Computed values

crystal	space group	system	method	result
Ba$_4$Rh	Cmce, orthorhombic	-	r²SCAN+rVV10	number of 5p electrons per barium atom in filled states 6.0; occupied Ba 5p band center relative to the Fermi level -14.14 eV; number of 4d electrons per rhodium atom in filled states 9.1; occupied Rh 4d band center relative to the Fermi level -1.80 eV
LaPd$_2$Al$_2$	P4/nmm, tetragonal	-	r2SCAN meta-GGA	DOS within ~0.2 eV of E$_F$ 0.659 states/eV per atom
SrOs$_2$P$_2$	I4/mmm, tetragonal	-	r2SCAN meta-GGA	first moment of the normalized strontium partial phonon density of states 101 1/cm; first moment of the normalized osmium partial phonon density of states 139 1/cm; first moment of the normalized phosphorus partial phonon density of states 343 1/cm
Ba2Eu(AsO4)2	R-3m	-	r2SCAN meta-GGA	E$_{hull}$ 42 meV per atom; cohesive energy 5.15 eV/atom; density ρ 5.89 g/cm^3
PbBi$_7$O$_8$Cl$_8$	I4mm, tetragonal	-	HSE06+D3	theoretical band gap 1.37 eV
CuRhO$_2$	P6$_3$/mmc, hexagonal	electrons as charge carriers	HSE06+SOC	900 K Seebeck coefficient when doped to 1e+18 carriers per cubic centimeter -734 uV/K; 900 K Seebeck coefficient when doped to 1e+19 carriers per cubic centimeter -536 uV/K; 900 K Seebeck coefficient when doped to 1e+20 carriers per cubic centimeter -340 uV/K; 900 K Seebeck coefficient when doped to 1e+21 carriers per cubic centimeter -158 uV/K
Zr2VMo3	R-3m	(01-12) surface, ending in half a plane of VMo over Zr	r2SCAN meta-GGA	specific surface energy 2.69 J m⁻²
YIn3Cl6	P21/c	-	r²SCAN+rVV10	E$_{hull}$ 35 meV per atom; cohesive energy 3.68 eV/atom; density ρ 3.60 g/cm^3
Nb4V3WAl4	P2/m	-	MACE-MPA-0 (machine-learned potential)	enthalpy of formation -0.19 eV/atom
Sr$_2$ScMoO$_6$	C2/m, monoclinic	-	r²SCAN+U	ratio of bulk to shear moduli (K/G) 2.93; longitudinal elastic wave velocity (v$_l$) 6.66 km/s; shear-wave speed c$_s$ 3.23 km/s; average sound speed v$_{avg}$ 3.62 km/s; Debye temp. 460 K; lower limit of lattice thermal conductivity 1.3 W/(m·K)
BaNpS$_3$	Pnma, orthorhombic	-	r²SCAN+rVV10	magnetic moment on the neptunium atom 2.90 μ_B
Ba$_4$CaCu$_2$Fe$_4$F$_{28}$	C2, monoclinic	-	HSE06 hybrid DFT	theoretical min. direct gap 2.02 eV
Fm-3m CaSe(100) on Pm-3m BaSnO3(100)	-	-	r²SCAN+rVV10 with HSE06 band edges	band offset VBM(CaSe) − VBM(BaSnO$_3$) 2.48 eV; band offset CBM(CaSe) − CBM(BaSnO$_3$) 2.74 eV
Mg$_2$Ge$_2$As$_3$P	C2, monoclinic	-	DD-RSH-CAM with spin-orbit coupling	theoretical DD-RSH-CAM direct–fundamental gap difference E$_g$,dir − E$_g$ 0.00 eV
AcCl$_3$ (actinium(III) chloride)	P6$_3$/m, hexagonal	Mg$_{\mathrm{Ac}}$ defect, in the growth that favours it most	r²SCAN+rVV10 with HSE06 band edges	ΔE$_f$(q = +3) with the Fermi energy at the VBM 1.19 eV; ΔE$_f$(q = +1) with the Fermi energy at the VBM 1.76 eV; ΔE$_f$(q = 0) with the Fermi energy at the VBM 2.46 eV; ΔE$_f$(q = -1) with the Fermi energy at the VBM 4.35 eV
C$_{10}$H$_{11}$ClN$_2$O$_2$S	P$\bar{1}$, triclinic	-	r²SCAN+rVV10	EFG tensor eigenvalue V$_{zz}$ for S 20.7 ×10²¹ V/m²; EFG asymmetry parameter η at the S site 0.76; size of the S NMR quadrupolar coupling C$_Q$ 34.8 MHz; highest S NQR frequency 19.0 MHz; EFG tensor eigenvalue V$_{zz}$ for Cl 34.6 ×10²¹ V/m²; EFG asymmetry parameter η at the Cl site 0.14
NiCo5Te8	F-43m	-	r2SCAN meta-GGA	enthalpy of formation -0.13 eV/atom
Li4GaBr5	P3m1	-	r²SCAN+rVV10	m$_e$* 1.50 mₑ
(001)-oriented LaRhAl$_6$ surface	P4/mmm, tetragonal	outermost layer half a plane of La, subsurface Al	r2SCAN meta-GGA	specific surface energy 1.36 J m⁻²
P63/mmc MoTe2(0001) on R-3 In6WO12(0001)	-	-	r²SCAN+rVV10 with HSE06 band edges	band offset VBM(MoTe$_2$) − VBM(In$_6$WO$_{12}$) 2.38 eV; band offset CBM(MoTe$_2$) − CBM(In$_6$WO$_{12}$) -0.14 eV
Hg$_3$ZnS$_4$	P$\bar{4}$3m, cubic	-	HSE06+SOC	intrinsic σ/τ at 600 K 0.00028 ×10¹⁸ per Ω m s; intrinsic σ/τ at 900 K 0.014 ×10¹⁸ per Ω m s
Pd$_8$Se	I4/mmm, tetragonal	-	r2SCAN meta-GGA	DOS at the Fermi level 1.32 per eV per atom
Al$_4$N$_3$Sb	P$\bar{4}$m2, tetragonal	-	PET-OMat-S (machine-learned potential)	volume per atom 14.4 Å3/atom
PdPoBr$_2$	P2$_1$/m, monoclinic	-	r²SCAN+SOC	spin splitting of the valence band 0.00 meV; valence-band linear Rashba/Dresselhaus spin-splitting coefficient 0.00 eV Å; conduction-electron spin splitting 0.00 meV; k-linear conduction-band spin-splitting coefficient 0.00 eV Å